First-principles data

Formula  Space group  Theory  Result
Rh8HfAg3  P3m1  r2SCAN+SOC  unit cell volume (Z = 1) 187.9 Å³; volume per atom 15.66 Å³
VBaO3  Cmmm  HSE  cell volume (Z = 2) 118.5 Å³
Ir2CaBaO8  C2  CHGNet 0.3.0 (machine-learned potential)  unit cell volume 387.8 Å³; number of formula units Z 2
CdClF  P2_13  r²SCAN  volume of the unit cell 214.2 Å³; number of atoms in the cell 12; volume per atom 17.85 Å³